Computed values

Ca₂ZnWO₆ (Fm3̄m) by PBEsol -> Hill-averaged Poisson ratio 0.351, speed of sound (longitudinal, polycrystalline) 6.211 km s⁻¹, polycrystalline transverse sound velocity 2.973 km s⁻¹, ΘD (elastic) 434.5 K
BaPdZn₃ (Pm3̄m) by r2SCAN -> Hill-averaged Poisson ratio 0.321, speed of sound (longitudinal, polycrystalline) 3.857 km s⁻¹, polycrystalline transverse sound velocity 1.981 km s⁻¹, ΘD (elastic) 230.9 K